Calculated properties

SbF3 (Ama2) was studied in r2SCAN+rVV10, where its volume of the conventional unit cell (Z = 4) equals 248.3 Å³ and its volume per atom equals 15.52 Å³.